{"compound": "rutile SnO₂", "space_group": "P4₂/mnm", "system": "at 3 GPa", "method": "PBE0@PBE", "computed lowest direct bandgap [eV]": 3.612, "experimental value": "SnO2 (rutile, P42/mnm) at ambient pressure: band gap = 3.7 eV"}
{"compound": "tetragonal ZnPtRhMn", "space_group": "P4mm", "method": "r2SCAN", "bulk modulus K [GPa]": 185}